DFT results

| formula | space group | method | remark | result |
|---|---|---|---|---|
| LaPuNIBr2 | C2/m, No. 12 | r2SCAN+rVV10 | - | energy above hull 11 meV/atom; cohesive energy 4.79 eV/atom; density 6.53 g/cm³; formation energy with spin-orbit coupling -1.921 eV/atom |
| K2NiPuO6 | I4/mmm, No. 139 | r2SCAN+U | - | energy above hull 76 meV/atom; density 6.13 g/cm³; formation energy with spin-orbit coupling -2.046 eV/atom |
| Y9Ga5S21 | R3 | DFT-r2SCAN | - | energy above hull 28 meV/atom; cohesive energy 5.05 eV/atom; density 4.07 g/cm³ |
| C10H10O12Zn2 | P21/c, No. 14 | r2SCAN+rVV10 | - | energy above hull 109 meV/atom; cohesive energy 4.96 eV/atom; density 2.24 g/cm³ |
| MgMn5Cr(PO4)6 | P1 | r2SCAN+U | - | energy above hull 51 meV/atom; density 3.49 g/cm³ |
| Ba4Co3NbO12 | P1, No. 1 | r2SCAN+U | - | energy above hull 0.0 meV/atom; density 6.51 g/cm³ |
| BaVO3 | Cm | r2SCAN+U | - | energy above hull 67 meV/atom; density 5.88 g/cm³ |
| Ca2PdNbO6 | P21/m, No. 11 | DFT-r2SCAN | - | energy above hull 63 meV/atom; cohesive energy 5.70 eV/atom; density 5.16 g/cm³ |
| SnSb4Se7 | P-3m1, No. 164 | r2SCAN+rVV10 | - | energy above hull 22 meV/atom; cohesive energy 3.09 eV/atom; density 5.91 g/cm³; formation energy with spin-orbit coupling -0.289 eV/atom |
| ErHO | F-43m, No. 216 | DFT-r2SCAN | 4f levels left out | energy above hull 0.0 meV/atom; density 8.71 g/cm³ |
| RbAgNb4P2S20 | P1, No. 1 | r2SCAN+rVV10 | - | energy above hull 0.0 meV/atom; cohesive energy 4.33 eV/atom; density 3.30 g/cm³ |
| Ba2SrTeO6 | R-3, No. 148 | DFT-r2SCAN | - | energy above hull 0.0 meV/atom; cohesive energy 5.08 eV/atom; density 6.12 g/cm³; formation energy with spin-orbit coupling -2.555 eV/atom |
| AgBiO2 | P21/m, No. 11 | r2SCAN+rVV10 | - | energy above hull 26 meV/atom; cohesive energy 3.73 eV/atom; density 8.34 g/cm³; formation energy with spin-orbit coupling -0.772 eV/atom |
| Cs5CuBi2 | R-3m, No. 166 | r2SCAN+rVV10 | - | energy above hull 31 meV/atom; cohesive energy 2.09 eV/atom; density 5.29 g/cm³; formation energy with spin-orbit coupling -0.437 eV/atom |
| Mg2Ge2As3P | C2, No. 5 | DFT-r2SCAN | - | energy above hull 12 meV/atom; cohesive energy 3.26 eV/atom; density 3.89 g/cm³ |
| RbNpSeS | R3m, No. 160 | r2SCAN+rVV10 | - | energy above hull 21 meV/atom; cohesive energy 4.72 eV/atom; density 5.92 g/cm³; formation energy with spin-orbit coupling -1.786 eV/atom |